compound & symmetry & method & remark & result & measured \\
\hline
cubic Co7Cu & Fm-3m & PBEsol+DMFT & - & electronic heat capacity coefficient γ 190.56 mJ/(mol K²) & - \\
orthorhombic Co3O5F & Pmn2_1 & r2SCAN+U & - & energy above hull 170 meV/atom; states at Fermi level 0.20 per eV per atom; unenhanced Sommerfeld coefficient 4.32 mJ/(mol K²); density 5.81 g/cm³ & - \\
monoclinic Sc2V2O7 & C2/m & PBEsol+DMFT & - & electronic heat capacity coefficient γ 140.1 mJ/(mol K²) & - \\
monoclinic LuWO4 & P2/c & r2SCAN+U & - & isochoric heat capacity (50 K) 20.4 J/(mol K); isochoric heat capacity (100 K) 50.4 J/(mol K); isochoric heat capacity (200 K) 91.8 J/(mol K); isochoric heat capacity (298 K) 114.0 J/(mol K); isochoric heat capacity (600 K) 138.0 J/(mol K); isochoric heat capacity (1000 K) 145.2 J/(mol K) & - \\
CaCoSi & P4/nmm & PBEsol+DMFT & - & electronic heat capacity coefficient γ 5.205 mJ/(mol K²) & - \\
Cu2S & Imm2 & r²SCAN & - & energy above hull 66 meV/atom; cohesive energy 3.74 eV/atom; states at Fermi level 0.005 per eV per atom; unenhanced Sommerfeld coefficient 0.036 mJ/(mol K²); density 5.81 g/cm³ & Cu2S (orthorhombic chalcocite, P21/c): density = 5.76 g/cm³; Cu2S (phase not stated): cohesive energy = 3.55 eV per atom (heats of formation) \\
tetragonal ZrRuIrSn & I-4m2 & r²SCAN & - & energy above hull 93 meV/atom; cohesive energy 6.23 eV/atom; states at Fermi level 0.25 per eV per atom; unenhanced Sommerfeld coefficient 2.36 mJ/(mol K²); density 12.32 g/cm³; formation energy with spin-orbit coupling -0.620 eV/atom & - \\
tetragonal Sc2VRh5B2 & P4/mbm & r²SCAN & - & energy above hull 39 meV/atom; cohesive energy 6.05 eV/atom; states at Fermi level 0.23 per eV per atom; unenhanced Sommerfeld coefficient 5.4 mJ/(mol K²); density 8.49 g/cm³ & - \\
amorphous Si0.47Y0.31Al0.22O1.73 & - & r2SCAN+rVV10 & a learned potential made the glass & vibrational entropy at 300 K 1.94 k_B per atom; zero-point energy 88.9 meV/atom & - \\
full-Heusler LuPd2Sn & - & r²SCAN & - & vibrational entropy (50 K) 35.2 J/(mol K); vibrational entropy (100 K) 84.4 J/(mol K); vibrational entropy (200 K) 147.2 J/(mol K); vibrational entropy (298 K) 186.0 J/(mol K); vibrational entropy (600 K) 254.8 J/(mol K); vibrational entropy (1000 K) 305.6 J/(mol K) & - \\
NbMn3B2 & P6/mmm & r²SCAN & - & energy above hull 217 meV/atom; cohesive energy 4.97 eV/atom; states at Fermi level 0.52 per eV per atom; unenhanced Sommerfeld coefficient 7.32 mJ/(mol K²); density 7.19 g/cm³ & - \\
tetragonal Sr2NiPt3Sn4 & P-4m2 & r²SCAN & - & energy above hull 20 meV/atom; cohesive energy 4.58 eV/atom; states at Fermi level 0.46 per eV per atom; unenhanced Sommerfeld coefficient 10.7 mJ/(mol K²); density 9.47 g/cm³; formation energy with spin-orbit coupling -0.722 eV/atom & - \\